{"compound": "Sr3N2", "space_group": "Ia-3, no. 206", "method": "DFT (r2SCAN)", "ΔEf [eV atom⁻¹]": -0.66, "expt.": "Sr3N2 (phase not stated): formation enthalpy = -0.81 eV/atom (298 K)"}
{"compound": "Sr2PtCu", "space_group": "R3m, no. 160", "method": "optB88-vdW", "ΔEf [eV atom⁻¹]": -0.55}
{"compound": "LaRuAl11", "space_group": "C2/m", "method": "DFT (r2SCAN)", "ΔEf [eV atom⁻¹]": -0.32}
{"compound": "Pd4S", "space_group": "P-42_1c, no. 114", "method": "SevenNet-l3i5 (machine-learned potential)", "ΔEf [eV atom⁻¹]": -0.18, "expt.": "formation enthalpy = -69.036 kJ/mol (298 K)"}
{"compound": "K4Ge(P2S6)2", "space_group": "C2/c, no. 15", "method": "r²SCAN+rVV10", "ΔEf [eV atom⁻¹]": -0.79}
{"compound": "TaVIr2Ge2", "space_group": "P-4m2, no. 115", "method": "DFT (r2SCAN)", "ΔEf [eV atom⁻¹]": -0.62}
{"compound": "AlSbO4", "space_group": "Cmcm, no. 63", "method": "DFT (r2SCAN)", "remark": "doubtful: two programs disagree under PBEsol", "ΔEf [eV atom⁻¹]": -2.09}
{"compound": "Ti5Ge1.5Ga1.5", "space_group": "P6_3/mcm, no. 193", "system": "substitutionally disordered alloy", "method": "DFT (r2SCAN)", "ΔEf [eV atom⁻¹]": -0.63}
{"compound": "LaAgZn2", "space_group": "Fm-3m", "method": "TM", "remark": "doubtful: it includes the strain energy of another functional's geometry", "ΔEf [eV atom⁻¹]": -0.21}
{"compound": "pyrochlore Sc2Si2O7", "space_group": "Fd-3m", "method": "DFT (r2SCAN)", "ΔEf [eV atom⁻¹]": -3.37}
{"compound": "Ca3Ag6Sn5", "space_group": "Immm, no. 71", "method": "DFT (r2SCAN)", "ΔEf [eV atom⁻¹]": -0.35}
{"compound": "PtCrO4", "space_group": "Cmmm, no. 65", "method": "hybrid DFT (HSE06)", "ΔEf [eV atom⁻¹]": -1.19}
{"compound": "Rb5GeP3", "space_group": "Pnma, no. 62", "method": "r²SCAN+rVV10", "ΔEf [eV atom⁻¹]": -0.48}
{"compound": "BaPtIn2", "space_group": "Cmcm", "method": "DFT (r2SCAN)", "ΔEf [eV atom⁻¹]": -0.78}
{"compound": "Ce3Ni2Ga2", "space_group": "Pbcm, no. 57", "method": "DFT (r2SCAN)", "ΔEf [eV atom⁻¹]": -0.51}
{"compound": "Mg11Zn4TiS16", "space_group": "P1, no. 1", "method": "DFT (r2SCAN)", "ΔEf [eV atom⁻¹]": -1.43}
{"compound": "TiOBr", "space_group": "Pmmn, no. 59", "method": "DFT-LDA", "remark": "doubtful: it includes the strain energy of another functional's geometry", "ΔEf [eV atom⁻¹]": -2.53}
{"compound": "CoPt3", "space_group": "Pm-3m, no. 221", "method": "revPBE", "ΔEf [eV atom⁻¹]": -0.07}
{"compound": "YTi2Ru3", "space_group": "P4/mmm", "method": "DFT (r2SCAN)", "ΔEf [eV atom⁻¹]": -0.61}
{"compound": "Ti6O7", "space_group": "P-1, no. 2", "method": "r²SCAN+U", "ΔEf [eV atom⁻¹]": -2.77}
{"compound": "Cs2SrP4O12", "space_group": "I-4, no. 82", "method": "DFT (r2SCAN)", "ΔEf [eV atom⁻¹]": -2.59}
{"compound": "MgIn2ZrN4", "space_group": "I-42m, no. 121", "method": "DFT-LDA", "ΔEf [eV atom⁻¹]": -0.83}
{"compound": "Au4ZrO4", "space_group": "P2_1, no. 4", "method": "DFT (r2SCAN)", "ΔEf [eV atom⁻¹]": -1.21}
{"compound": "Ti2ReTc", "space_group": "Fm-3m, no. 225", "method": "DFT (r2SCAN)", "ΔEf [eV atom⁻¹]": -0.48}
{"compound": "C10H6Br2Cl2CuI2N2", "space_group": "C2/c, no. 15", "method": "r²SCAN+rVV10", "ΔEf [eV atom⁻¹]": -0.01}
{"compound": "Sr2Pt3Zn4In", "space_group": "P-4m2, no. 115", "method": "DFT (r2SCAN)", "ΔEf [eV atom⁻¹]": -0.66}
{"compound": "TiS", "space_group": "P-6m2, no. 187", "method": "DFT (r2SCAN)", "ΔEf [eV atom⁻¹]": -1.65, "expt.": "TiS (P63/mmc): formation enthalpy = -282.1 kJ/mol (298.15 K)"}
{"compound": "RhPdPt2", "space_group": "P4/mmm, no. 123", "method": "DFT (r2SCAN)", "ΔEf [eV atom⁻¹]": -0.04}
{"compound": "BaMgAu", "space_group": "P4/nmm, no. 129", "method": "mBEEF", "ΔEf [eV atom⁻¹]": -0.67}
{"compound": "BeSe", "space_group": "P6_3/mmc, no. 194", "method": "DFT (r2SCAN)", "ΔEf [eV atom⁻¹]": -0.37}
{"compound": "AgAu2Zn", "space_group": "P4/mmm, no. 123", "method": "DFT (r2SCAN)", "ΔEf [eV atom⁻¹]": -0.16}
{"compound": "Mn3Pt", "space_group": "P6_3/mmc, no. 194", "method": "DFT (r2SCAN)", "ΔEf [eV atom⁻¹]": -0.46}